Calculated properties

Q: What does r2SCAN meta-GGA give for a stack with a mixed oxide of boron (50%) and tin (50%) between amorphous SiO₂ and amorphous HfO₂ (remark: a learned potential made the glass)?
A: The Vth shift is -0.139 V, the increase in total thickness (Δd) is 2.51 angstrom and the E_form per cation w.r.t. crystalline oxide is 0.549 eV.

Q: What does r2SCAN meta-GGA give for the amorphous SiO₂/largely crystalline HfO₂ stack with an Ta–In oxide layer, 75% Ta and 25% In (remark: a learned potential made the glass)?
A: The Vth shift is -0.148 V, the increase in total thickness (Δd) is 3.119 angstrom and the E_form per cation w.r.t. crystalline oxide is 0.258 eV.

Q: What does r2SCAN meta-GGA give for the amorphous SiO₂/largely crystalline HfO₂ stack with an Mo–Pm oxide layer, 50% Mo and 50% Pm (remark: a learned potential made the glass)?
A: The Vth shift is -0.366 V, the increase in total thickness (Δd) is 3.534 angstrom and the E_form per cation w.r.t. crystalline oxide is -0.375 eV.